* Ca₂AsI(10-14) [R-3m]/Ba₃P₄(100) [Fdd2] junction: r²SCAN+rVV10 ideal work of separation 0.667 J m-2
* MnGaSn (I4mm, tetragonal), (001) in-plane biaxial strain of +1.5%: r2SCAN net spin moment 0.00 Bohr magnetons per atom
* σ-Nb₂Al: r2SCAN one-dimensional rms displacement of Nb atoms at 0 K 0.035 Å, one-dimensional rms displacement of Al atoms at 0 K 0.048 Å
* Y₂ScAlO₆ (P2₁/c, monoclinic), valence-band holes: HSE06 with spin–orbit coupling largest ratio of power factor to scattering time at 300 K with a thermopower of at least 100 μV/K in magnitude 9.3 ×10¹⁰ W/(m K² s)
* a-As₅₇Se₄.₃Te₃₈.₇: a learned potential volumetric mass density 5.149 g/cc, number density 32.478 atoms/nm³, mean coordination number (MCN) 2.661
* YbPdAl (Pnma, orthorhombic): r2SCAN width of the hyperbolic frequency range 0.00 eV, ⟨ε2^inter⟩ (800–2500 nm) 47
* RbMgPuBr6 (P-31c): r²SCAN+rVV10 shifted to the HSE06 gap refractive index perpendicular to the c axis at 589 nm 1.71, refractive index at 589 nm for light polarized along c 1.68
* V2PSe2 (R-3m), on the lattice of Ti2PSe2: r²SCAN+D3(BJ) DOS near EF (about ±0.2 eV) 0.922 states/eV per atom, spin polarisation of the electronic states near the Fermi level 64.86 %, maximum atom-resolved spin moment 1.200 Bohr magnetons
* Al₂S₃ (I4₁/amd, tetragonal), point defect Sᵢ: r²SCAN with HSE06 band edges (remark: further charges may be stable) (0/−2) charge transition level above the VBM 2.36 eV, (0/−2) charge transition level below the CBM 0.23 eV
* YPt₂Ge₂ (P4/nmm, tetragonal): SOGGA11 formation energy per atom -1.04 eV atom⁻¹
* K₂PbNi(NO₂)₆(110) surface (Fm-3, cubic), terminated by O over 2 O, 2 N, O and 2 O, from the bulk band edges: r²SCAN+U surface EA 4.93 eV
* TiMn₃ (Cm, monoclinic): r2SCAN ρ_calc 6.25 g/cc, cohesive energy 3.67 eV atom⁻¹, density of states at the Fermi level 0.60 per eV per atom